Calculated properties

## TiGeSi2O8 [P-4m2]
r²SCAN+rVV10 results
unit cell volume (Z = 1): 140.2 Å³

## Ba2DyCu4O8 [Cmmm]
r2SCAN meta-GGA results
unit cell volume: 402.3 Å³
number of atoms in the cell: 30

## cubic PbTiO₃
RPBE results
unit cell volume (5 atoms): 63.87 Å³

## rhombohedral IrPt [R3̄m]
r²SCAN+rVV10 results
unit cell volume (hexagonal axes): 88.24 Å³
number of atoms in the cell: 6

## tetragonal IrAl₃ [P4₂/mnm]
r²SCAN+D3(BJ) results
unit cell volume: 270.5 Å³
number of atoms in the cell: 16

## La2Y4Li5Cd [I4/mmm]
DFT (PBEsol) results
unit cell volume (Z = 2): 618.7 Å³

## monoclinic C₁₃H₉ClO₄ [P2₁]
r²SCAN+rVV10 results
unit cell volume: 540.0 Å³
number of atoms in the cell: 54

## monoclinic GaAl₂Sb₃ [Cc]
SevenNet-l3i5+D3(BJ) (machine-learned potential) results
unit cell volume: 690.5 Å³
number of atoms in the cell: 24

## orthorhombic Nb₅Ge₄ [Pnma]
r2SCAN meta-GGA results
unit cell volume (Z = 4): 603.0 Å³
volume per atom: 16.75 Å³

## rhombohedral Ca₃Y₃ScS₈ [R3̄m]
r2SCAN meta-GGA results
unit cell volume (hexagonal axes, 45 atoms): 1031 Å³
volume per atom: 22.92 Å³

## hexagonal Pt₅Rh [P6̄2m]
SCAN+rVV10 results
unit cell volume: 87.73 Å³
number of formula units Z: 1

## orthorhombic CoGe [Pnma]
r2SCAN meta-GGA results
unit cell volume: 104.4 Å³
number of formula units Z: 4